{"compound": "AgCuTe3Zr", "space_group": "#12", "method": "r²SCAN+rVV10", "unit cell volume (24 atoms) [Å³]": 637.2}
{"compound": "F6ReV", "space_group": "#148", "method": "r²SCAN+U", "unit cell volume (hexagonal axes, Z = 3) [Å³]": 328.6}
{"compound": "Cd3Hg2SSe3Te", "space_group": "#8", "method": "PET-OMat-S (machine-learned potential)", "unit cell volume [Å³]": 613.1, "number of formula units Z": 2}
{"compound": "Sc3CS2", "space_group": "C2/m", "method": "r²SCAN", "unit cell volume [Å³]": 385.4, "number of formula units Z": 4}
{"compound": "K2TaVO6", "space_group": "P4mm", "method": "PET-OMat-S (machine-learned potential)", "unit cell volume [Å³]": 149.6, "number of formula units Z": 1}
{"compound": "H8Ni3O12P2", "space_group": "#14", "method": "r²SCAN", "unit cell volume [Å³]": 411.3, "number of formula units Z": 2}
{"compound": "As3GaHgSi5", "space_group": "#1", "method": "r²SCAN+rVV10", "unit cell volume [Å³]": 218.7, "number of atoms in the cell": 10}
{"compound": "BaGa2S2Te2", "space_group": "Cccm", "method": "PET-MAD-S 1.6 (machine-learned potential)", "unit cell volume [Å³]": 879.2, "number of atoms in the cell": 28}
{"compound": "Ba2O6SnTi", "space_group": "#225", "method": "PBEsol+U", "unit cell volume [Å³]": 541.8, "number of atoms in the cell": 40}
{"compound": "KLaRu2S6", "space_group": "#123", "method": "GGA-PBE", "unit cell volume (Z = 1) [Å³]": 207.6}
{"compound": "C24H32CoN10O10", "space_group": "#2", "method": "r²SCAN+rVV10", "unit cell volume [Å³]": 689.1, "number of atoms in the cell": 77}
{"compound": "Br6Li3W", "space_group": "#225", "method": "PET-MAD-S 1.6 (machine-learned potential)", "unit cell volume (40 atoms) [Å³]": 1107, "volume per atom [Å³]": 27.67}
{"compound": "H2HfO4Rb2", "space_group": "#12", "method": "r²SCAN", "unit cell volume (Z = 2) [Å³]": 260.1}
{"compound": "Au2C4Cs2N4Pt", "space_group": "#12", "method": "r²SCANh", "unit cell volume (Z = 2) [Å³]": 682.0}
{"compound": "BeZn3Te4", "space_group": "P3m1", "method": "PET-OMat-S (machine-learned potential)", "unit cell volume (8 atoms) [Å³]": 222.7}
{"compound": "Cd4S2SeTe", "space_group": "#25", "method": "GGA-PBEsol", "unit cell volume (8 atoms) [Å³]": 222.9}
{"compound": "As2Ni2Sr", "space_group": "#139", "method": "vdW-DF3-opt1", "unit cell volume (Z = 2) [Å³]": 174.6}
{"compound": "GePSe", "space_group": "Pnna", "method": "r²SCAN+rVV10", "unit cell volume [Å³]": 585.4, "number of atoms in the cell": 24}
{"compound": "AlAuLi2", "space_group": "#216", "method": "r²SCAN", "unit cell volume [Å³]": 234.9, "number of formula units Z": 4}
{"compound": "Ge3HfO8", "space_group": "#71", "method": "r²SCAN", "unit cell volume (24 atoms) [Å³]": 244.3, "volume per atom [Å³]": 10.18}
{"compound": "Ba4O12Os2TiZn", "space_group": "#123", "method": "r²SCAN", "unit cell volume (Z = 1) [Å³]": 261.0}
{"compound": "Mg2BiI", "space_group": "P4/mmm", "method": "TM", "unit cell volume [Å³]": 111.6, "number of formula units Z": 1}
{"compound": "BrCs2ILi2O", "space_group": "#107", "method": "MACE-MPA-0 (machine-learned potential)", "unit cell volume (14 atoms) [Å³]": 426.1}
{"compound": "CdLi2S2Se2Si", "space_group": "#7", "method": "r²SCAN", "unit cell volume (Z = 2) [Å³]": 353.7}